Simulation summary

MoHgAsPSe$_2$ (#156) by r2SCAN+rVV10 → unit cell volume 134.4 Å³, number of atoms in the cell 6
FePd (#187) by PBEsol → cell volume V (2 atoms) 26.45 Å³
AlGaO$_3$ (#160) by r²SCAN → volume of the conventional unit cell (hexagonal axes) 142.8 Å³, number of atoms in the cell 15
gold monoselenide (#15) by r²SCAN → cell volume 182.6 Å³, number of atoms in the cell 8, volume per atom 22.83 Å³
NiCo$_2$NbSi$_5$ (#156) by r²SCAN → conventional cell volume 120.9 Å³, number of formula units Z 1
RbIBr2 (R-3m) by MS1 → cell volume (hexagonal axes) 677.5 Å³, number of atoms in the cell 12
mixed-valence perovskite CsAuBr3 by PBE → unit-cell volume 747.9 Å³, number of formula units Z 4
RhAgF$_5$ (#15) by r²SCAN → volume of the conventional unit cell 403.8 Å³, number of formula units Z 4
Mn2CoGa (P42/mnm) by r²SCAN → conventional cell volume 209.0 Å³, number of atoms in the cell 16, volume per atom 13.06 Å³
barium peroxide (#225) by MACE-MPA-0 (machine-learned potential) → cell volume (Z = 4) 239.6 Å³
ScCoNi2Be2 (Cmmm) by r²SCAN → unit cell volume (Z = 2) 137.5 Å³, volume per atom 11.46 Å³
B1 strontium oxide by HSEsol → volume of the conventional unit cell 132.9 Å³, number of formula units Z 4
MoTa2NbC4 (Pmmm) by PET-OMAD-S (machine-learned potential) → cell volume 86.20 Å³, number of formula units Z 1, volume per atom 10.77 Å³
ScPt2Ga (I4/mmm) by r2SCAN+SOC → volume of the unit cell 126.1 Å³, number of atoms in the cell 8, volume per atom 15.77 Å³
TlKS$_5$ (#8) by r²SCAN → cell volume (14 atoms) 392.2 Å³
CoLa$_2$N$_3$ (#71) by PBEsol → volume of the conventional unit cell (12 atoms) 171.0 Å³, volume per atom 14.25 Å³